First-principles data

We ran r2SCAN+rVV10 on CoYbCsS3 (space group Cmcm) and found that its net magnetization is 0.00 Bohr magnetons per atom.
When Ti3La2O9 (space group P63/m) is calculated with r2SCAN (remark: elastically unstable), the elastic constant C11 is 74.1 GPa, the elastic constant C12 is 56.8 GPa, the elastic constant C13 is 19.8 GPa, the elastic constant C33 is 86.0 GPa and the elastic constant C44 is -14.0 GPa.
We ran r2SCAN+rVV10 on SnSbSe4 (space group C2/m) and found that its ε″ (interband, 3 eV) is 8.4 and its ε″ (interband, 5 eV) is 13.
We ran HSE06 on interstitial H in AgIn2AsS2 (space group I-4m2) and found that its (+1/0) level relative to the valence band maximum is 0.80 eV and its (+1/0) level's depth below the conduction band minimum is 0.00 eV.